Q: What does GFN1-xTB (tight binding) give for rhombohedral SbGa3P2As2 in R3m, No. 160?
A: The volume of the conventional unit cell (hexagonal axes, Z = 3) is 583.6 Å³.

Task: estimate the PBE result for SiGe in Amm2.
Answer: volume of the conventional unit cell 351.5 Å³ and number of formula units Z 8

Q: What does HSE03+SOC give for orthorhombic GaZnBa in Imm2, No. 44?
A: The volume of the conventional unit cell (12 atoms) is 323.6 Å³.

Task: estimate the PET-OMat-S (machine-learned potential) result for Ag4S3 in I41/amd.
Answer: volume of the conventional unit cell 703.0 Å³, number of atoms in the cell 28 and volume per atom 25.11 Å³

Q: What does r2SCAN+U give for orthorhombic W3Rh2O12 in Pbcn, No. 60?
A: The volume of the conventional unit cell (68 atoms) is 1117 Å³.

Q: What does LDA give for CsRbLi2Te2 in P4mm?
A: The volume of the conventional unit cell is 187.1 Å³, the number of atoms in the cell is 6 and the volume per atom is 31.18 Å³.

Q: What does PBE give for trigonal InB2AlN4 in P3m1, No. 156?
A: The volume of the conventional unit cell is 75.36 Å³ and the number of formula units Z is 1.

Task: estimate the r²SCAN result for hexagonal Sn6Mn6Li in P6/mmm, No. 191.
Answer: volume of the conventional unit cell 248.9 Å³, number of atoms in the cell 13 and volume per atom 19.15 Å³

Task: estimate the PBE result for triclinic NbNaOH3 in P-1, No. 2.
Answer: volume of the conventional unit cell (12 atoms) 143.2 Å³

Q: What does PBE give for hexagonal Rh3W in P63/mmc, No. 194?
A: The volume of the conventional unit cell (8 atoms) is 114.8 Å³.

Q: What does PBEsol+D3(BJ)-ATM give for orthorhombic TiBaO3?
A: The volume of the conventional unit cell is 123.8 Å³ and the number of formula units Z is 2.

Task: estimate the r²SCAN result for hexagonal Sc2MgN in P63/mmc, No. 194.
Answer: volume of the conventional unit cell 143.1 Å³, number of formula units Z 2 and volume per atom 17.89 Å³

Q: What does HISS give for tetragonal MnNb8 in I4/mmm, No. 139?
A: The volume of the conventional unit cell is 307.7 Å³, the number of atoms in the cell is 18 and the volume per atom is 17.10 Å³.

Task: estimate the r2SCAN+U result for orthorhombic Np2AcF11 in Ibam, No. 72.
Answer: volume of the conventional unit cell (56 atoms) 1061 Å³

Task: estimate the PBEsol result for monoclinic SnPt2SiS2 in P21, No. 4.
Answer: volume of the conventional unit cell 210.5 Å³ and number of formula units Z 2

Q: What does MACE-MPA-0 (machine-learned potential) give for rhombohedral Lu4Sr2BaO9 in R3, No. 146?
A: The volume of the conventional unit cell (hexagonal axes, Z = 3) is 754.4 Å³.

Q: What does PBEsol give for monoclinic TlGaIn2Sb4 in Pm, No. 6?
A: The volume of the conventional unit cell is 268.1 Å³ and the number of formula units Z is 1.

Task: estimate the revPBE result for cubic InF3 in Pm-3m, No. 221.
Answer: volume of the conventional unit cell (4 atoms) 74.79 Å³

Q: What does r2SCAN+rVV10 give for K2TlInCl8 in I-4?
A: The volume of the conventional unit cell (Z = 2) is 701.1 Å³.

Q: What does LDA give for ReO3-type ScF3?
A: The volume of the conventional unit cell (Z = 1) is 62.72 Å³ and the volume per atom is 15.68 Å³.

Q: What does PET-OMAD-S (machine-learned potential) give for monoclinic SnSi4 in C2, No. 5?
A: The volume of the conventional unit cell (20 atoms) is 448.6 Å³.

Q: What does PBEsol give for tetragonal Zr3HfSe8 in I-42m, No. 121?
A: The volume of the conventional unit cell is 559.1 Å³, the number of formula units Z is 2 and the volume per atom is 23.30 Å³.

Q: What does PBEsol give for trigonal In4Li5 in P-3m1, No. 164?
A: The volume of the conventional unit cell (Z = 1) is 169.1 Å³ and the volume per atom is 18.79 Å³.

Task: estimate the r2SCAN+rVV10 result for KNbCl6 in P-4n2.
Answer: volume of the conventional unit cell 457.8 Å³, number of formula units Z 2 and volume per atom 28.61 Å³